Simulation summary

CaLu2S3 [P-3m1] by PBEsol+U+D3(BJ)-ATM -> mean density of states in a window of roughly ±0.2 eV centred on EF 0.299 states/eV per atom
TiFe3Si2 [P-3m1] by r²SCAN -> conduction-band density-of-states effective mass 11 m_0, 300 K effective density of conduction-band states NC 8.9e+20 cm^-3, ΔE to next CB 0.00 eV, effective mass (holes) 0.34 m_0, DOS effective mass m*_DOS (holes) 0.30 m_0, effective density of states for holes at T = 300 K 4.1e+18 cm^-3
Mg2Ga2Te2S3 [P-3m1], at 300 K by r2SCAN+rVV10 -> 50% thermal conductivity accumulation frequency 57 cm⁻¹, 90% thermal conductivity accumulation frequency 108 cm⁻¹
Mg2Sc2O5 [Cmcm] by r²SCAN -> ρ 3.82 g/cm^3, ΔE vs. competing phases 102 meV atom⁻¹, cohesive energy of the solid 6.21 eV per atom
RuCo2NiSi8 [P4/mmm] by mBEEF -> calculated band-gap energy 0.0 eV
Hg8Bi [P-1], (010) surface by r2SCAN+rVV10 -> specific surface energy 0.5 J/m^2
GaSnS3 [P2_1] by r2SCAN+rVV10 -> perceptual lightness L* 61, colour parameter a* -4, yellowness (b*) -1, C* 4
Na3Mn2PuO6 [C2/m] by r2SCAN+U -> hull distance 29 meV atom⁻¹, ρ 5.84 g/cm^3, formation energy E_f calculated with spin–orbit coupling (SOC) -2.347 eV per atom
YLuTa2S8 [P2/m], 1 + 1 superlattice by BEEF-vdW -> mean atomic volume 25 Å³ per atom
In2AlN3 [P6_3mc], aluminum-site germanium, 1 in 8 by r2SCAN+SOC (remark: doubtful) -> ΔE_sub 3.2 eV
LaRuIrSi2 [I-4m2] by r²SCAN -> mean Bader charge on lanthanum atoms 1.60 e, mean Bader charge on ruthenium atoms -0.86 e, mean Bader charge on iridium atoms -1.69 e, mean Bader charge on silicon atoms 0.47 e
Cu2ScAlO4 [P-3m1] by r²SCAN -> absolute value of eQV_zz/h at the scandium nucleus 7.12 MHz, highest ν_NQR(Sc) 1.53 MHz, EFG tensor eigenvalue Vzz for Al 1.69 ×10²¹ V/m², Al quadrupolar asymmetry parameter ηQ 0.00, absolute value of eQV_zz/h at the aluminum nucleus 5.99 MHz, highest ν_NQR(Al) 1.80 MHz
Fr(NH3)2NH2 [C2221] by r2SCAN+rVV10 -> energy separation ΔE to the next valence band 0.00 eV
bixbyite In2O3 [Ia-3], silicon-gallium pair (Si_In–Ga_In) by r²SCAN -> lowest energy found at a separation of 5.08 Å relative to the nearest-neighbor pair (charge state +1) 0.29 eV, lowest energy found at a separation of 5.13 Å relative to the nearest-neighbor pair (charge state +1) 0.24 eV
AgZn2Te3 [Cc] by r2SCAN+rVV10 -> resistivity–mean free path product along the worst axis 37.8 ×10⁻¹⁶ Ω m²
CuPN2 [I-42d], carriers: holes by full matrix elements in PBEsol, on HSE06's bands -> full-matrix-element hole mobility 13 cm² V⁻¹ s⁻¹
LiInF4 [Pbcn] by r²SCAN -> one-dimensional r.m.s. amplitude of vibration of lithium atoms at 298 K 0.117 angstrom, one-dimensional r.m.s. amplitude of vibration of indium atoms at 298 K 0.078 angstrom, one-dimensional r.m.s. amplitude of vibration of fluorine atoms at 298 K 0.108 angstrom
FrMg4Sb3 [P4/mmm] by HSE06 -> calculated band-gap energy 1.4 eV
Cu2Hg0.75Co0.25SnS4 [I-42m], random mixed crystal by r²SCAN -> mixing enthalpy ΔH_mix 4.0 meV atom⁻¹, regular-solution coefficient of the mixing energy 0.171 eV per shared site, net spin magnetization 0.00 μB per atom, ρ 5.38 g/cm^3, V/V_Vegard − 1 -0.1 %
HfRhPtZn [I-4m2] by PBEsol (remark: without LO-TO splitting) -> highest optical phonon frequency at Γ 189 cm⁻¹
Sc8RhGa3 [P63mc] by r²SCAN -> mean Bader charge on scandium atoms 1.34 e, mean Bader charge on rhodium atoms -3.40 e, mean Bader charge on gallium atoms -2.43 e
MgAu6Ge2 [C2/m] by r²SCAN -> EFG tensor eigenvalue Vzz for Mg 1.84 ×10²¹ V/m², Mg quadrupolar asymmetry parameter ηQ 0.13, absolute value of eQV_zz/h at the magnesium nucleus 8.84 MHz, highest ν_NQR(Mg) 2.64 MHz, EFG tensor eigenvalue Vzz for Ge -5.67 ×10²¹ V/m², Ge quadrupolar asymmetry parameter ηQ 0.11
CuZrTiO5 [P212121] by r²SCAN -> dω_max/dP 2.3 cm-1/GPa, Grüneisen parameter of the highest-frequency mode 0.48, minimum Grüneisen coefficient of vibrational modes with wavenumbers of at least 50 cm-1 -1.15, modulus of volume elasticity 154 GPa
AuCrGeSe3 [Cmcm] by r²SCAN -> calculated band-gap energy 0.5 eV